Task: estimate the vdW-DF2 result for Hf2PdSb3 (P-4m2, no. 115).
Answer: volume of the unit cell 147.2 Å³ and number of formula units Z 1

Q: What does r2SCAN give for LuAgPb (P-62m)?
A: The volume of the unit cell is 212.4 Å³ and the number of atoms in the cell is 9.

Q: What does HSE06 give for half-Heusler ScPtSb (F-43m)?
A: The volume of the unit cell is 254.4 Å³, the number of atoms in the cell is 12 and the volume per atom is 21.20 Å³.

Q: What does PET-OMat-S (machine-learned potential) give for Co4CuAgAl4 (Pm, no. 6)?
A: The volume of the unit cell is 130.3 Å³ and the number of atoms in the cell is 10.

Q: What does PBEsol give for V7Co (Pm-3, no. 200)?
A: The volume of the unit cell (Z = 1) is 100.9 Å³.

Q: What does r2SCAN give for NbIrSn (Pnma, no. 62)?
A: The volume of the unit cell is 224.4 Å³ and the number of formula units Z is 4.

Q: What does r2SCAN give for Ga2AlV3O12 (P-1, no. 2)?
A: The volume of the unit cell is 344.9 Å³ and the number of atoms in the cell is 36.

Task: estimate the PET-MAD-S 1.6 (machine-learned potential) result for AgSbSe (Pnma, no. 62).
Answer: volume of the unit cell 353.0 Å³ and number of formula units Z 4